Ti4FeRh (P4/mmm) | r2SCAN meta-GGA | nearest neighbours (Ti–Fe): 2.58 Å | nearest neighbours (Ti–Rh): 2.66 Å
Mg30NiVO32 (P4/mmm), at 600 K | r2SCAN+U | frequency below which heat is carried (50%): 74 cm-1 | frequency below which heat is carried (90%): 330 cm-1